formula & space group & functional & result \\
\hline
KHSe & Cc & DFT (PBEsol) & conventional cell volume 409.0 Å³; number of formula units Z 4 \\
cubic Sc3Si & Pm-3m & DFT (r2SCAN) & volume of the unit cell (Z = 1) 79.76 Å³ \\
monoclinic LiMgAgC4 & C2 & DFT (r2SCAN) & unit cell volume (Z = 2) 208.3 Å³; volume per atom 14.88 Å³ \\
InP & - & PET-MAD-S 1.6 (machine-learned potential) & unit cell volume 205.8 Å³; number of atoms in the cell 8; volume per atom 25.72 Å³ \\
La2Mg3P4 & P63/mmc & DFT (r2SCAN) & unit cell volume (18 atoms) 441.9 Å³ \\
C2Si & P3m1 & non-SCC DFTB (tight binding) & unit cell volume (Z = 2) 54.92 Å³ \\
orthorhombic MgHN & Ama2 & DFT (r2SCAN) & conventional cell volume 114.6 Å³; number of formula units Z 4; volume per atom 9.551 Å³ \\
trigonal Mg4Se3Te & P3m1 & DFT (PBEsol) & volume of the conventional unit cell 222.5 Å³; number of formula units Z 1 \\
CuSn2Bi3 & P3 & r²SCAN+rVV10 & cell volume V (Z = 12) 2230 Å³ \\
orthorhombic Ga3AlP2As2 & Fmm2 & WC & conventional cell volume (32 atoms) 695.9 Å³ \\
rhombohedral NiAgSn6 & R-3 & PET-OMat-S (machine-learned potential) & cell volume (hexagonal axes) 593.7 Å³; number of atoms in the cell 24; volume per atom 24.74 Å³ \\
BaRhO6I & P312 & MACE-MPA-0+D3(BJ) (machine-learned potential) & volume of the conventional unit cell 140.4 Å³; number of atoms in the cell 9 \\
monoclinic Li4Cd2SiGeO8 & C2 & PBE+D3 & unit-cell volume 393.8 Å³; number of formula units Z 2 \\
tetragonal ScPtPd2 & P4/mmm & HISS & conventional cell volume 62.77 Å³; number of formula units Z 1 \\
cubic MoNbV4 & F-43m & WC & cell volume V 344.2 Å³; number of atoms in the cell 24 \\
monoclinic CoPt2NiSi4 & Pm & MACE-MPA-0 (machine-learned potential) & volume of the conventional unit cell (8 atoms) 108.5 Å³; volume per atom 13.56 Å³ \\
tetragonal Ni2Sb & P4/nmm & DFT (r2SCAN) & unit cell volume (Z = 2) 85.80 Å³ \\
Ti3Hf2CrN6 & P-6 & DFT (PBEsol) & unit cell volume 129.1 Å³; number of atoms in the cell 12 \\
orthorhombic SnSi5Ge6 & Pmm2 & GFN1-xTB (tight binding) & volume of the unit cell 285.4 Å³; number of formula units Z 1; volume per atom 23.78 Å³ \\
LT-TiPtGe & - & DFT (PBE) & unit cell volume 214.6 Å³; number of formula units Z 4 \\
TaZrPt2Te8 & P2/m & DFT (PBEsol) & volume of the conventional unit cell 320.6 Å³; number of atoms in the cell 12 \\
Pt2SbSe2 & P63/mmc & DFT (r2SCAN) & unit-cell volume (10 atoms) 209.7 Å³; volume per atom 20.97 Å³ \\
orthorhombic Sc5Al3N8 & Pmmm & OFR2 & unit cell volume 165.1 Å³; number of atoms in the cell 16 \\
cubic HfZr3N & Pm-3m & DFT (r2SCAN) & unit cell volume 94.24 Å³; number of formula units Z 1 \\
NaCl-type YP & - & PET-OMAD-S (machine-learned potential) & volume of the conventional unit cell (Z = 4) 175.9 Å³ \\
tetragonal TiNi3Al2 & P4/mmm & DFT (r2SCAN) & unit cell volume 73.56 Å³; number of formula units Z 1 \\
orthorhombic Ba2PdTe4 & Immm & r²SCAN+rVV10 & unit-cell volume 514.5 Å³; number of formula units Z 2 \\
monoclinic Ca3Pd4Si2 & C2/m & DFT (r2SCAN) & unit-cell volume 371.0 Å³; number of atoms in the cell 18; volume per atom 20.61 Å³ \\
Fr2CsK3Br6 & C2/m & r²SCAN+rVV10 & conventional cell volume 993.8 Å³; number of formula units Z 2 \\
orthorhombic Ba4SSe3 & Cmmm & DFT (PBEsol) & conventional cell volume 547.9 Å³; number of atoms in the cell 16; volume per atom 34.25 Å³ \\
rhombohedral RuFe3Si4 & R3 & DFT-LDA & unit cell volume (hexagonal axes, 24 atoms) 267.2 Å³ \\
cubic Hf7Ta2N9 & Fm-3m & DFT (r2SCAN) & conventional cell volume 2452 Å³; number of formula units Z 12 \\